First-principles data

1. GdPdAl, slab model of the (10-10) surface, approximately 12 Å thick: DFT-PBEsol work function 3.0 eV
2. Ca2Fe2Si2C [C2/m], (100) surface, ending in half a plane of C over Ca: DFT-r2SCAN work function 2.8 eV
3. BaPd2SbP [I4/mmm], (101) surface, ending in Pd over Ba: DFT-r2SCAN work function 3.1 eV
4. LaCuGa [#189], (10-10) slab, film 18.2 angstroms in thickness: r2SCAN+SOC work function 2.7 eV
5. LiCaSi$_2$ [#62], (100) slab, a half layer of Li termination above Ca: DFT-r2SCAN work function 2.5 eV
6. LaY$_3$In$_2$ [#26], (110) slab, film 4.7 angstroms in thickness: DFT-PBEsol work function 3.4 eV
7. Zr$_3$NiAs$_2$ [#62], (013) slab, NM calculation: DFT-r2SCAN work function 3.8 eV
8. CaMg$_2$Pt [#62], (100) slab, Ca termination above Pt: DFT-r2SCAN work function 2.8 eV